compound & symmetry & method & result \\
\hline
SrRu$_{2}$O$_{6}$ & P$\bar{3}$1m & PET-MAD-S 1.6+D3(BJ) (machine-learned potential) & volume of the conventional unit cell 120.8 Å³; number of formula units Z 1; volume per atom 13.43 Å³ \\
Mn$_{2}$Pt$_{5}$Zn & Pbam & r2SCAN meta-GGA & unit cell volume (Z = 2) 235.7 Å³; volume per atom 14.73 Å³ \\